DFT results

crystal, space group, case, theory, result
W7Cr6, R-3m, "(10-11) surface, 8.2 Å film", r2SCAN, density of states within about 0.2 eV of the Fermi level 0.983 states/eV per atom
TlCaMnCl5, C2/c, -, r2SCAN+U+rVV10, Curie Weiss temperature -1.5 K
Ba3Pt4Ge4, Immm, -, r2SCAN, formation energy -0.83 eV per atom
Ba5Rh2Au2, Cmce, -, r2SCAN, volume 32.8 Å³ per atom
Sr6CaSn3N2, Cmmm, -, r2SCAN, field gradient Vzz (Ca) -8.19 ×10²¹ V/m²; field gradient's asymmetry (Ca) 0.03; quadrupole coupling size (Ca) 8.08 MHz; highest NQR line (Ca) 1.73 MHz; field gradient Vzz (N) 0.74 ×10²¹ V/m²; field gradient's asymmetry (N) 0.32
Zr3Si, P42/n, -, r2SCAN, magnetic moment 0.00 μB per atom
triclinic Sr2CoTcO6, P-1, -, r2SCAN+U shifted to the HSE06 gap, refractive index at 589 nm (at 35° from b) 2.54; refractive index at 589 nm (at 36° from a) 2.82; refractive index at 589 nm (at 42° from c) 3.02
rock-salt LuN, -, -, r2SCAN, "electrons per atom (filled shells, Lu 5d) 1.5; band centre from the valence band top (filled shells, Lu 5d) -2.70 eV; electrons per atom (filled shells, Lu 4f) 14; band centre from the valence band top (filled shells, Lu 4f) -3.29 eV; electrons per atom (filled shells, N 2p) 4.2; band centre from the valence band top (filled shells, N 2p) -2.56 eV"
rhombohedral LaOF, -, hole-type charge carriers, HSE06 with spin–orbit coupling, Seebeck coefficient at 900 K (doping 1e+18 per cm³) 784 μV/K; Seebeck coefficient at 900 K (doping 1e+19 per cm³) 586 μV/K; Seebeck coefficient at 900 K (doping 1e+20 per cm³) 387 μV/K; Seebeck coefficient at 900 K (doping 1e+21 per cm³) 188 μV/K
monoclinic Fr2CuI4, P21/m, -, r2SCAN+rVV10, energy above hull 11 meV/atom; density 5.50 g/cm³; formation energy with spin-orbit coupling -1.065 eV/atom
orthorhombic InGa5PSb5, Pmm2, -, r2SCAN, volume 28.3 Å³ per atom
Na2SnF6, P-31m, -, PBEsol, electron effective mass 0.66 electron masses